First-principles data

crystal	symmetry	system	theory	remark	result
cesium aluminum sulfate	P-3m1, trigonal	-	DFT-r2SCAN	-	electron density of states mass 0.52 m_e; effective density of conduction states at 300 K 9.3e+18 per cm³; distance to the next conduction band 1.30 eV; hole mass 3.9 m_e; hole density of states mass 9.7 m_e; effective density of valence states at 300 K 7.6e+20 per cm³
AgMgRhF6	P-31c	-	r2SCAN shifted to the HSE06 gap	-	onset of direct absorption at 1 per μm 4.02 eV; calculated onset above band gap 0.08 eV; onset of direct absorption at 10 per μm 4.06 eV; direct absorption at 589 nm 0.00 per μm; efficiency of an ideal solar cell 0.5 μm thick by direct absorption 0.0 %
Na2SrSiTe4	I222, orthorhombic	-	DFT-HSE06	-	mean electron mass 0.37 m_e
Ni2Pd7Te	C2/m	double counting: fixed, bands: pbesol, kelvin: 600	PBEsol+DMFT at 600 K with a fixed double counting, paramagnetic	-	paramagnet's gap by DMFT 0.0 eV; mass enhancement by DMFT 1.87; electronic heat capacity coefficient γ by DMFT, per formula unit 75.5 mJ/(mol K²); paramagnet's largest lasting local moment along one axis by DMFT 0.68 μB; largest instantaneous local moment along one axis by DMFT 1.07 μB
La2C2S	C2/c, monoclinic	-	DFT-r2SCAN	-	interband ε2 (3 eV) 2.1; interband ε2 (5 eV) 3.4
mercury cadmium sulfide (Hg2CdS3)	Cc, monoclinic	-	r2SCAN+SOC	The undoped crystal's own electrons and holes change the coefficient by 10 μV/K or more up to 10¹⁹ per cm³ at 600 K and up to 10¹⁹ at 900 K, and the second set's often at heavier doping and lower temperature too. Those values, of which some even have their sign reversed, hang on the gap, and on giving electrons and holes the same relaxation time. r2SCAN usually makes a gap too narrow. HSE06 gives these bands a gap of 0.94 eV	undoped Seebeck coefficient with scattering by density of states (300 K) -499 μV/K; undoped Seebeck coefficient with scattering by density of states (600 K) -221 μV/K; undoped Seebeck coefficient with scattering by density of states (900 K) -140 μV/K
CaMg2Se3	Immm	-	DFT-r2SCAN	-	elastic constant (C11) 118 GPa; elastic constant (C12) 29.5 GPa; elastic constant (C13) 35.3 GPa; elastic constant (C22) 115 GPa; elastic constant (C23) 29.6 GPa; elastic constant (C33) 118 GPa
AlSO4F	C2/c, monoclinic	temperature: 600 K	DFT-r2SCAN	-	lattice thermal conductivity 3.6 W/(m K); isotopically pure lattice thermal conductivity 3.6 W/(m K); lattice thermal conductivity in 100 nm grains 3.4 W/(m K); lattice thermal diffusivity 1.1 mm²/s; isochoric heat capacity 3.21 MJ/(m³ K); heat capacity weighted anharmonic linewidth percent of frequency 3.5
C12H17NO3	P-1, triclinic	-	r2SCAN+rVV10 shifted to the HSE06 gap	-	onset of direct absorption at 1 per μm 6.68 eV; calculated onset above band gap 0.57 eV; onset of direct absorption at 10 per μm 7.21 eV; direct absorption at 589 nm 0.00 per μm; efficiency of an ideal solar cell 0.5 μm thick by direct absorption 0.0 %
InAgGeS4	I-4, tetragonal	temperature: 300 K	r2SCAN+rVV10	-	frequency below which heat is carried in 100 nm grains (50%) 35 cm-1; frequency below which heat is carried in 100 nm grains (90%) 81 cm-1
intermetallic YCo2Cu3	P6/mmm, hexagonal	-	DFT-PBEsol	-	bulk modulus 145 GPa
BaPt3Ag2	P6/mmm	-	DFT-r2SCAN	-	field gradient Vzz (Ba) 2.15 ×10²¹ V/m²; field gradient's asymmetry (Ba) 0.00; quadrupole coupling size (Ba) 12.3 MHz; highest NQR line (Ba) 6.13 MHz; field gradient Vzz (Ag) -15.5 ×10²¹ V/m²; field gradient's asymmetry (Ag) 0.00
Pd2Pt8Cu	C2/m	-	DFT-r2SCAN	-	volume 15.7 Å³/atom
titanium antimonide (Ti8Sb)	I4/mmm, tetragonal	-	DFT-r2SCAN	-	states at Fermi level with spin-orbit coupling 1.11 per eV per atom
Hf2Y2O5Se2	I4/mmm, tetragonal	-	DFT-HSE06	-	calculated least direct gap 3.08 eV; calculated band gap with spin-orbit coupling 2.92 eV; calculated least direct gap with spin-orbit coupling 2.92 eV
lanthanum ruthenium arsenide (LaRu2As2)	P4/nmm, tetragonal	-	DFT-r2SCAN	-	unscreened plasma energy of free electrons 3.78 eV; least unscreened plasma energy over polarisations 2.45 eV; lowest plasmon 16.66 eV; sunlight absorbed by an opaque piece 47 %; daylight through a 10 nm film 29 %; width of hyperbolic range 0.00 eV